Q: What does GGA-PBEsol give for ZrSi₂ (zirconium disilicide) (#70)?
A: The cell volume (Z = 8) is 389.0 Å³ and the volume per atom is 16.21 Å³.

Q: What does GGA-PBEsol give for GaAl₂As₂Sb (#119)?
A: The volume of the unit cell (12 atoms) is 298.9 Å³ and the volume per atom is 24.91 Å³.

Q: What does GGA-PBEsol give for Rh₂UO₆ (#136)?
A: The volume of the unit cell (Z = 2) is 209.3 Å³.

Task: estimate the r²SCAN result for Na₂TmSbS₄ (#10).
Answer: unit cell volume (Z = 1) 179.0 Å³

Task: estimate the MACE-MPA-0 (machine-learned potential) result for GeSb2Te4 (I-4m2).
Answer: unit cell volume (Z = 2) 449.2 Å³

Q: What does WC give for CaIr2SiGe (I4mm)?
A: The cell volume V is 171.6 Å³ and the number of atoms in the cell is 10.

Task: estimate the r2SCAN+rVV10 result for Ga2Sb2Te5 (P-3m1).
Answer: unit cell volume (9 atoms) 288.5 Å³

Q: What does MACE-MPA-0 (machine-learned potential) give for Cu₂SeSO₈ (#38)?
A: The unit-cell volume (Z = 2) is 299.6 Å³.

Q: What does r²SCAN give for BaSi₂ (barium disilicide) (#194)?
A: The volume of the unit cell (Z = 2) is 151.6 Å³ and the volume per atom is 25.27 Å³.

Task: estimate the HSE06+D3 result for Bi₄S₂TeSeCl₄ (#8).
Answer: unit cell volume (Z = 2) 732.6 Å³

Task: estimate the r²SCAN result for CdGa4Sb4Se (Cm).
Answer: unit cell volume 577.5 Å³ and number of atoms in the cell 20

Q: What does r2SCAN+rVV10 give for AgPdO₂ (#10)?
A: The volume of the unit cell is 103.6 Å³ and the number of formula units Z is 2.

Task: estimate the r²SCAN result for LaAu₄Zn₆ (#187).
Answer: cell volume V 198.1 Å³, number of atoms in the cell 11 and volume per atom 18.01 Å³

Q: What does BEEF-vdW give for NiPS₃ (nickel thiophosphate) (#12)?
A: The cell volume V (20 atoms) is 404.0 Å³ and the volume per atom is 20.20 Å³.

Q: What does HISS give for MgZrNi2 (Immm)?
A: The unit cell volume is 118.8 Å³ and the number of formula units Z is 2.

Q: What does AM05 give for zinc-blende ScN (F-43m)?
A: The unit cell volume (Z = 4) is 114.3 Å³ and the volume per atom is 14.29 Å³.